Q: What does r²SCAN give for Mg(BF4)F (space group #15)?
A: The nearest neighbours (B–F) is 1.39 Å and the nearest neighbours (Mg–F) is 1.88 Å.

Q: What does r2SCAN shifted to the HSE06 gap + spin-orbit coupling give for Rb5AuPoO2 (space group #123)?
A: The refractive index at 589 nm (across c) is 1.96 and the refractive index at 589 nm (along c) is 2.13.

Task: estimate the GGA-PBEsol result for YAuS2 (space group C2/m).
Answer: static dielectric constant 10.9

Q: What does r2SCAN with HSE06 band edges give for O vacancy in SrGa2O4 (space group P21) (site 2a at 0.43 0.17 0.26, in the growth that favours it most) (remark: further charges may be stable)?
A: The formation energy with Fermi level at valence band top (charge +2) is -3.91 eV, the formation energy with Fermi level at valence band top (charge +1) is -1.21 eV and the formation energy with Fermi level at valence band top (charge 0) is 0.69 eV.

Q: What does rVV10 give for C13H10N4O5 (space group C2)?
A: The calculated band gap is 1.66 eV.

Task: estimate the HSE result for the beryllium–vacancy complex (Be_Ga–V_Ga) in β-gallium(III) oxide (remark: Be_Ga–v_Ga(-4) may not be converged; Be_Ga–v_Ga can rearrange into a lower defect).
Answer: net spin moment (charge -4) 0 μB

Task: estimate the r²SCAN result for CaAgP (space group #189).
Answer: rms displacement along one axis at 298 K (Ca) 0.088 Å, rms displacement along one axis at 298 K (Ag) 0.111 Å and rms displacement along one axis at 298 K (P) 0.084 Å

Task: estimate the GGA-PBEsol result for SnHg4SeTe4 (space group #44).
Answer: formation energy -0.11 eV/atom

Q: What does r²SCAN give for Zn2BeO3 (space group Imm2)?
A: The highest polar longitudinal frequency is 883 cm-1.

Q: What does mBEEF give for Sr4ZrPb3O12 (space group #2) (remark: doubtful: it includes the strain energy of another functional's geometry)?
A: The formation energy is -2.35 eV/atom.

In the lab, CrSi2 (P6222) shows a = 4.42, c = 6.35 Å (C40) and a density of 4910 kg/m³, or 4.91 g/cm³ (C40).
Q: What does HSE give for C40 CrSi2 (space group P6222)?
A: The lattice constant a is 4.348 Å, the lattice constant c is 6.276 Å, the density is 5.245 g/cm³, the mean distance to the nearest neighbour is 2.438 Å, the shortest distance from Si to its first shell of neighbours is 2.437 Å and the longest distance from Si to its first shell of neighbours is 2.515 Å.

Task: estimate the r²SCAN result for Ti2RhAu (space group #123).
Answer: nearest neighbours (Ti–Au) 2.79 Å and nearest neighbours (Ti–Rh) 2.79 Å